Compound, Space group, Case, Method, Holes' deformation potential [eV]
ordered GeSb0.5P1.5, Pnma, "temperature: 300, bands: hse06, carriers: holes, doping: 19", "strained cells' levels (r²SCAN, without spin-orbit coupling)", 3.2
KNbN2, Pna21, -, "strained cells' levels (r²SCAN, without spin-orbit coupling)", 3.0